formula, space group, method, result
monoclinic TaNb2N3, No. 8, PET-OMAD-S (machine-learned potential), unit cell volume (12 atoms) 127.9 Å³
MgTi4O8, R-3m, DFT-LDA, cell volume V (hexagonal axes) 420.5 Å³; number of atoms in the cell 39
monoclinic Fe2CrCl8, No. 8, r2SCAN+U+rVV10, conventional cell volume (22 atoms) 549.8 Å³; volume per atom 24.99 Å³
tetragonal Ta2CrCo, No. 139, r2SCAN meta-GGA, volume of the conventional unit cell 115.9 Å³; number of formula units Z 2; volume per atom 14.48 Å³
monoclinic Tl2Cd3Br8, No. 12, r2SCAN+rVV10, volume of the unit cell 865.0 Å³; number of atoms in the cell 26
TiMo3Se2Te6, P3m1, rev-vdW-DF2, unit cell volume 296.5 Å³; number of formula units Z 1
Na4Li11Nb5O20, I-4, HSE06 hybrid DFT, unit cell volume 977.6 Å³; number of atoms in the cell 80
orthorhombic RbAuSe, No. 63, BEEF-vdW, volume of the conventional unit cell (12 atoms) 432.7 Å³
orthorhombic YLuInSc3Pd6, No. 44, HSE06 hybrid DFT, unit cell volume 452.7 Å³; number of atoms in the cell 24
orthorhombic In3GaSc2P6, No. 21, HSE06 hybrid DFT, unit-cell volume (24 atoms) 597.6 Å³
orthorhombic Fe4Co3Ni, No. 47, GAM, unit cell volume (Z = 1) 94.46 Å³; volume per atom 11.81 Å³
orthorhombic SrGaS3, No. 61, r2SCAN+rVV10, volume of the unit cell 923.6 Å³; number of formula units Z 8
trigonal Ba2SrCd6N6, No. 162, DFT (PBEsol), unit cell volume 256.7 Å³; number of formula units Z 1; volume per atom 17.12 Å³
tetragonal ReAlSi, No. 129, r2SCAN meta-GGA, conventional cell volume 81.00 Å³; number of formula units Z 2; volume per atom 13.50 Å³
antifluorite Li2Te, Fm-3m, r2SCAN meta-GGA, unit cell volume 274.0 Å³; number of formula units Z 4; volume per atom 22.84 Å³
GeSiCSn, P3m1, PET-MAD-S 1.6 (machine-learned potential), unit cell volume (8 atoms) 148.0 Å³